Calculated properties

DFT (PBEsol) predicts that rock-salt YSe (Fm-3m) has a volume of the conventional unit cell of 183.7 Å³, a number of atoms in the cell of 8 and a volume per atom of 22.96 Å³. DFT (PBE) predicts that Ga4AlSbAs4 (R3m) has a volume of the conventional unit cell (hexagonal axes) of 758.4 Å³ and a number of formula units Z of 3. DFT (PBEsol) gives Hf2Fe2Ir4CoNi3Ga4 (Fmm2) a volume of the conventional unit cell of 857.7 Å³, a number of atoms in the cell of 64 and a volume per atom of 13.40 Å³. DFT-LDA gives MoPt2-type VPt2 a volume of the conventional unit cell of 83.48 Å³, a number of formula units Z of 2 and a volume per atom of 13.91 Å³.